Simulation summary

According to DFT (r2SCAN), Ba5Pd6 (Cmmm) has an energy above hull of 38 meV/atom, a cohesive energy of 3.73 eV/atom, a states at Fermi level of 0.17 per eV per atom, an unenhanced Sommerfeld coefficient of 4.4 mJ/(mol K²) and a density of 6.83 g/cm³.